Compound & Space group & Functional & Remark & Result \\
\hline
monoclinic La$_2$Ag$_2$Al$_3$ & C2/m & r²SCAN & - & energy above the convex hull 61 meV atom⁻¹; cohesive energy E$_c$ 3.87 eV/atom; D(E$_F$) 0.56 per eV per atom; Sommerfeld parameter γ from the bare DOS at E$_F$ 9.17 mJ/(mol K²); density 6.01 g/cm³ \\
rhombohedral Au$_2$Sb$_3$ & R-3m & r2SCAN+rVV10 & - & energy above the convex hull 35 meV atom⁻¹; cohesive energy E$_c$ 3.22 eV/atom; D(E$_F$) 0.50 per eV per atom; Sommerfeld parameter γ from the bare DOS at E$_F$ 5.85 mJ/(mol K²); density 10.54 g/cm³; formation enthalpy with spin-orbit coupling -0.028 eV/atom \\
Ca2FePt3Si4 & P-4m2 & r²SCAN & - & energy above the convex hull 19 meV atom⁻¹; cohesive energy E$_c$ 5.32 eV/atom; D(E$_F$) 0.37 per eV per atom; Sommerfeld parameter γ from the bare DOS at E$_F$ 8.7 mJ/(mol K²); density 8.10 g/cm³; formation enthalpy with spin-orbit coupling -0.858 eV/atom \\
non-crystalline Ge$_{31}$In$_{12}$Se$_{44}$Si$_{13}$ & - & r2SCAN+rVV10 & a learned potential made the glass & vibrational entropy S$_{vib}$ at room temperature 4.62 k_B per atom; zero-point energy (ZPE) 30.3 meV atom⁻¹ \\